Calculations on Rh2WV5 in Amm2, no. 38 with r²SCAN yield a product of resistivity and electron mean free path along the least favourable axis of 13.3 ×10⁻¹⁶ Ω m² and a degree of spin polarization of the current of -22 %.

Calculations on Al2Rh4FeHg in P4/mmm, no. 123 with PBEsol yield a formation energy per atom of -0.48 eV atom⁻¹.

With r²SCAN, we obtain for GeSnO3 in R-3c (remark: doubtful) a me* of 1.29 m_0.

With r²SCAN+D3(BJ), we obtain for GeI3 in R-3, no. 148 (under biaxial strain of +1.5% in the (10-10) plane) a strain energy of 0.754 meV per atom and an average in-plane stress (tensile positive) of 0.235 GPa.

Calculations on LiH2PO3 in Pna21, no. 33 with r²SCAN yield a bulk modulus of 31 GPa.

Calculations on Sn2Co2Ni in Pmma, no. 51 with r²SCAN yield a net magnetization of 0.22 Bohr magnetons per atom.

With PBEsol+SOC, we obtain for Pd3Te2 in R32, no. 155 a temperature coefficient of resistance (TCR) at 300 K of 0.35 % per K, a ρ(77 K) of 2.9 micro-ohm cm, a 300 K resistivity of a 8 nm line along the most conductive of the three axes of 37 micro-ohm cm, a current-weighted MFP at 300 K of 14 nm, a Drude scattering time τ at 300 K of 22 fs and an electronic part of the thermal conductivity at 300 K derived from the electrical resistivity via the W–F law of 45 W/(m·K).

With r²SCAN+U, we obtain for the (210) surface of YCrWO6 in Pna21 (ending in O (out of 7 O) over 3 O, O, YW, Cr, CrW, 6 O (out of 7 O) and O) a magnetization integrated within the sphere around each topmost Cr atom of 2.35 μB.

Calculations on ZnMg3S4 in P-43m, no. 215 (calculated at 300 K) with r²SCAN yield a median mean free path (MFP) of heat-conducting phonons of 70 nm, a median group velocity of heat-carrying phonons of 3.1 km/s and a median relaxation time τ of the heat carriers of 23 ps.

With linear response in r²SCAN, we obtain for NiHo2Si in P21/m, no. 11 an electron-phonon coupling parameter λel-ph of 0.22.

Calculations on Ba8InGa2 in C2/m with r²SCAN yield a magnetic moment at the In site of -0.24 μB and a magnetic moment at the Ga site of -0.12 μB.

With r²SCAN, we obtain for PtSrSeO6 in P312, no. 149 a pressure coefficient of the band gap dE_g/dP of 28.6 meV/GPa, a calculated band gap volume deformation potential of -3.07 eV, a calculated V(∂Eg^dir/∂V) of -3.30 eV and a hydrostatic bulk modulus of 107 GPa.

Calculations on MoSbF6 in R-3, no. 148 with PBEsol (remark: without LO-TO splitting) yield a top zone-centre optical mode of 540 1/cm.

Calculations on C10H14GeN6O4 in C2/c, no. 15 with r²SCAN+rVV10 yield an energy above hull (E_hull) of 299 meV per atom, a cohesive energy per atom of 4.61 eV atom⁻¹ and a density of 1.70 g/cm3.

Calculations on PdLiKO2 in C2/m, no. 12 with TASK (remark: doubtful) yield a direction-averaged hole mass mh (harmonic mean) of 2.611 m_0.

With r²SCAN, we obtain for SnPdAu2 in I-4m2, no. 119 a real part of the dielectric constant at a wavelength of 633 nm of -8.6 and an ε2 at 633 nm of 18.

Calculations on LaRhPdAs2 in P4/nmm with r²SCAN yield a Vzz(La) of 0.04 ×10²¹ V/m², a Vzz(Rh) of -4.30 ×10²¹ V/m² and a ηQ(Rh) of 0.00.

Calculations on Cm3NbO7 in Cmcm, no. 63 with r²SCAN yield an energy above hull (E_hull) of 8 meV per atom, a cohesive energy per atom of 6.83 eV atom⁻¹, a density of 10.01 g/cm3, a total magnetization of 0.00 μB per formula unit and a DFT+SOC formation energy of -3.388 eV atom⁻¹.

Calculations on Ba35GdGe16O4 in Pm with HSE06 yield a calculated Eg of 0.00 eV.

Calculations on P3121 Te(10-10) on P63mc AlN(10-10) with r²SCAN+rVV10 yield a work of separation per unit area of 0.76 J m-2, a minimum distance across the interface d_min of 2.10 Å and an interfacial dipole energy of 0.06 eV.

With r²SCAN, we obtain for Ru5MnSc2Si2 in P4/mbm, no. 127 a net magnetization of 0.00 Bohr magnetons per atom.

Calculations on Tl3UBr2Cl6 in C2/m with r²SCAN+rVV10 yield an energy above hull (E_hull) of 70 meV per atom, a cohesive energy per atom of 3.46 eV atom⁻¹, a density of 5.02 g/cm3 and a DFT+SOC formation energy of -1.438 eV atom⁻¹.

With r²SCAN, we obtain for SrAgZnF6 in C2/c a volume of 15.3 Å3/atom.

With r²SCAN, we obtain for PbPdYb in P-62m, no. 189 a small-sphere absorption in water over the 400–700 nm range of 18 μm²/μm³ and a small-sphere absorption in water over the 700–1350 nm range of 5.0 μm²/μm³.

Calculations on tetragonal AlInAs2(112) [zincblende (110)]/chalcopyrite CuAlTe2(110), lattice match 2 with HSE06 (remark: not checked against measurements) yield a valence band lineup (AlInAs2 measured from CuAlTe2) of -0.26 eV and a conduction band lineup (AlInAs2 measured from CuAlTe2) of -0.95 eV.

Calculations on C14H12N2O4Pb in P-1, no. 2 with r²SCAN+rVV10 shifted to the HSE06 gap yield a RI at 589 nm (vibration direction 7° from a) of 1.63, a principal refractive index at 589 nm (axis inclined 28° to c) of 2.06 and a real part of the refractive index at 589 nm with the electric field 18° off the b axis of 2.08.

Calculations on Pb2CdBr6 in P-31m (-1.5% uniaxial strain along [11-20]) with DSH yield a calculated smallest direct gap of 4.391 eV.

With r²SCAN, we obtain for Ca2PtZn4Ga3 in P-4m2 a Vzz(Ca) of 0.52 ×10²¹ V/m², a ηQ(Ca) of 0.51, a magnitude of e²qQ/h at the Ca site of 0.514 MHz and a highest nuclear quadrupole resonance frequency of calcium of 0.107 MHz.

Experimentally, Mg3As2 (Ia-3) has a formation enthalpy of -421 kJ/mol, or -0.873 eV/atom (cubic). Calculations on cubic Mg3As2 in Ia-3, no. 206 with r²SCAN+rVV10 yield a formation energy per atom of -0.78 eV atom⁻¹.

With r²SCAN+rVV10, we obtain for C14H8N2O4 in Pc a shortest H–O bond length of 1.07 Å, a shortest C–H bond length of 1.08 Å, a shortest C–O bond length of 1.21 Å, a shortest C–N bond length of 1.34 Å and a closest C–C contact distance of 1.38 Å.

With the study of a defect (r²SCAN, against HSE06's band edges), we obtain for interstitial O (O_i) in tetragonal TiZn2O4 a ΔEf of the defect at midgap under optimal growth conditions for its formation of 2.84 eV and a midgap interstitial formation energy E_form relative to the elemental phase of 1.74 eV.

Calculations on C4H9NO4Se in Pc (at 3 GPa) with B3PW91 yield a calculated Eg of 5.32 eV.